Simulation summary

Formula	Space group	experiment	Method	Remark	Result
wurtzite CdO	-	CdO (Fm-3m): cohesive energy = 147.5 kcal/mol, or 3.198 eV per atom; CdO (cubic, Fm-3m): density = 8150 kg/m³ (298 K)	DFT-r2SCAN	-	mass per unit volume 6.56 g/cc; crystal binding energy relative to isolated atoms 3.13 eV atom⁻¹
Zn2SnGeAs4	I-4, tetragonal	-	DFT-r2SCAN	-	mass per unit volume 5.40 g/cc; energy above the convex hull of competing phases 6 meV per atom; crystal binding energy relative to isolated atoms 2.93 eV atom⁻¹
amorphous La0.53Al0.29Sr0.18O1.41	-	-	r2SCAN+rVV10	a learned potential made the glass	dens. 5.22 g/cc
VMnIrZn	F-43m, cubic	-	DFT-r2SCAN	-	mass per unit volume 11.1 g/cc
amorphous Zn62In38 oxide	-	-	r2SCAN+rVV10	a learned potential made the glass	dens. 6.13 g/cc
Mg6GeO8	Fm-3m, cubic	-	DFT-r2SCAN	-	mass per unit volume 3.90 g/cc; energy above the convex hull of competing phases 11 meV per atom; crystal binding energy relative to isolated atoms 5.23 eV atom⁻¹
ZrSe2S	P2_1/m, monoclinic	-	r2SCAN+rVV10	-	mass per unit volume 5.13 g/cc; energy above the convex hull of competing phases -14 meV per atom; crystal binding energy relative to isolated atoms 4.95 eV atom⁻¹
Mg2ZnO3	Immm	-	DFT-r2SCAN	-	mass per unit volume 4.75 g/cc; crystal binding energy relative to isolated atoms 4.73 eV atom⁻¹